Simulation summary

* Cs1 F22 H6 N1 Si2 Sr1 (P1), start: r²SCAN: G₀W₀@r²SCAN G0W0-corrected r2SCAN minimum direct band gap 10.82 eV, G₀W₀/r²SCAN gap difference Eg(direct) − Eg(fundamental) 0.00 eV